Calculations on Ni<sub>3</sub>Al [Pmmn, no. 59] with r²SCAN yield a cell volume V of 88.08 Å³ and a number of atoms in the cell of 8.
With r²SCAN, we obtain for BaSrCa2Bi2O [I4mm] a unit cell volume of 424.3 Å³, a number of atoms in the cell of 14 and a volume per atom of 30.31 Å³.